Simulation summary

formula	symmetry	system	method	remark	result
HfSiO4 (110) with a CrB (021) overlayer	-	-	r2SCAN+rVV10 with HSE06 band edges	this method failed a lab check: a barrier's change between two metals on one substrate	barrier height Φ_Bn 2.71 eV; barrier height Φ_Bp 4.58 eV
CClP	I4mm, No. 107	under 1.5 GPa	r2SCANh	-	theoretical E_g (direct) 3.904 eV
AgAu3Pd2	Fddd, No. 70	-	r2SCAN	-	interband imaginary permittivity ε″ at 0.5 eV 34; interband imaginary permittivity ε″ at 0.75 eV 16; interband imaginary permittivity ε″ at 1 eV 19; interband imaginary permittivity ε″ at 1.25 eV 18; interband imaginary permittivity ε″ at 1.5 eV 17; interband imaginary permittivity ε″ at 2 eV 15
C3Eu4I3LiN6	P63/mmc, No. 194	-	r2SCAN	-	net spin moment 1.65 μ_B/atom
CaLa7O24Sc8	Pm, No. 6	-	r2SCAN	-	theoretical band gap 0.00 eV
NiRuSb2Ti2	I-42d, No. 122	-	r2SCAN	-	ΔE_hull 0.0 meV per atom; atomisation energy per atom 4.93 eV atom⁻¹; crystallographic density D_x 7.62 g/cc; energy of formation including the spin-orbit interaction -0.695 eV atom⁻¹
IrMg4Y	Pmma, No. 51	-	r2SCAN	-	reflectivity for light of wavelength 450 nm 50 %; reflectivity for light of wavelength 550 nm 56 %; reflectivity for light of wavelength 633 nm 65 %; reflectivity for light of wavelength 650 nm 67 %
AsLa4P3	Cmmm, No. 65	-	r2SCAN+rVV10	-	occupied As 4p band center relative to the Fermi level -1.46 eV; n(P 3p) per atom summed over filled states 4.0; occupied P 3p band center relative to the Fermi level -1.53 eV
In0.3125Ga0.6875As0.75Sb0.25–GaSb0.5625As0.4375 heterointerface (substrate: InP(001))	-	-	HSE06+SOC	-	barrier height for electrons going from the first layer to the second layer 0.364 eV; barrier height for holes going from the first layer to the second layer -0.166 eV; theoretical bandgap of the first layer 0.495 eV; theoretical bandgap of the second layer 0.693 eV
Heusler Co2GeMn	-	-4.5% biaxial strain parallel to (001), zero out-of-plane strain	PET-OMat-S (machine-learned potential)	-	softest optical mode frequency at q = 0 (negative if unstable) 243.4 cm-1
AuAsO4	C2/c	N on O's site, site 8f at 0.02 0.23 0.07	HSE06	-	transition level ε(1+/0) measured from the VBM 0.77 eV; transition level ε(1+/0) measured down from the CBM 2.95 eV; transition level ε(0/1−) measured from the VBM 2.79 eV; transition level ε(0/1−) measured down from the CBM 0.92 eV
Ru4Si3 (001)/Pd7Se4 (110) interface	-	-	r2SCAN+rVV10	-	minimum atom–atom distance between film and substrate 2.30 Å
AlSiTe3	P-31m	-	r2SCAN+rVV10	-	conduction-band effective mass parallel to the ab plane 0.37 m_0; m_e*[001] 0.57 m_0
AgF6InRb	C2, No. 5	-	PBEsol	-	softest optical mode frequency at q = 0 (negative if unstable) 59.73 cm-1
C10H16MgO14	P2/m	-	r2SCAN+rVV10	-	energy separation between the two highest valence bands 0.10 eV
CaCuAlGe2	I-4m2	-	r2SCAN	-	unscreened Drude plasma frequency ħω_p 3.95 eV; smallest principal value of unscreened ħω_p 3.87 eV; first (lowest) plasmon energy 14.88 eV; opaque-surface solar absorptance α_sol 50 %; VLT (10 nm film) 23 %; bandwidth of hyperbolic dispersion 0.00 eV